2H-copper(I) gallium oxide (P6₃/mmc, No. 194), conduction electrons / r2SCAN + spin-orbit coupling / S (300 K, doping 1e+18 cm⁻³) -404 uV/K / S (300 K, doping 1e+19 cm⁻³) -212 uV/K / S (300 K, doping 1e+20 cm⁻³) -66 uV/K
Ba₂NiAu (Amm2, No. 38) / r2SCAN / Ni–Au nearest-neighbor distance 2.64 angstrom / Ba–Ni nearest-neighbor distance 3.19 angstrom / Ba–Au nearest-neighbor distance 3.31 angstrom
Ca3Al2N4 (C2/c), Li on Ca's site, site 4e at 0 0.1 0.25 / r2SCAN with HSE06 band edges / acceptor ionization energy (0/-1) 0.52 eV / (0/-1) thermodynamic transition level below the conduction band edge 3.23 eV
calcium metagermanate (P1̄, No. 2), antisite Ge on the Ca sublattice, site multiplicity 2, Wyckoff letter i, coordinates 0.07, 0.43, 0.17 / r2SCAN with HSE06 band edges (remark: further charges may be stable) / (+2/0) thermodynamic transition level above the valence band edge 3.31 eV / (+2/0) thermodynamic transition level below the conduction band edge 1.91 eV
Ba₃Sn₂ (P4₃2₁2, No. 96), In atom occupying a Sn lattice site / r2SCAN with HSE06 band edges / N_unpaired (q = +1) 2 / N_unpaired (q = 0) 1 / N_unpaired (q = -1) 0.00
Ag₁₂Te₆Se (R3̄, No. 148) / r2SCAN / V_zz(Te) 13.0 ×10²¹ V/m² / asymmetry parameter of the electric field gradient at Te 0.60 / V_zz(Se) -17.0 ×10²¹ V/m² / asymmetry parameter of the electric field gradient at Se 0.00
CaV₂O₅ (Pmmn, No. 59) / HSE06 / phonon mean free path at 50% cumulative lattice thermal conductivity at 300 K (BTE, HSE06) 10.0 nm / four-phonon scattering fraction for heat-carrying phonons at 300 K (BTE, HSE06) 8.8 % / bulk-normalised phonon thermal conductivity κ_ph/κ_ph,bulk at grain size d = 50 nm and T = 300 K (HSE06) 72.7 %
α-chromium(III) oxyhydroxide (R3m, No. 160) / r2SCAN+U+rVV10 / electron density-of-states effective mass 2.2 m0 / electron effective density of states (Nc) at 300 K 8.2e+19 cm^-3 / ΔE to next CB (same spin) 0.44 eV / effective hole mass 2.2 m0 / density of states effective mass of holes 2.1 m0 / valence-band effective DOS at 300 K 7.7e+19 cm^-3
CuMg₂TeO₆ (P1, No. 1) / HSE06 / calculated E_g^dir 3.85 eV / calculated fundamental gap including spin–orbit effects 3.76 eV
titanium pyroarsenate (P2₁/c, No. 14) / r2SCAN / hole mass 15° off the ab-plane normal 13 m0 / valence-band hole effective mass at an angle of 15° to a 33 m0 / hole effective mass along [010] 38 m0
K₃Cu₂PdBr₉ (P3̄m1, No. 164) / HSE06 / calculated energy gap 0.00 eV
RbAmPo₂ (R3̄m, No. 166) / r2SCAN+rVV10 / absolute value of the spin moment μ_S at the Am site (SOC included) 6.16 μ_B / absolute value of the spin moment μ_S at the Po site (SOC included) 0.11 μ_B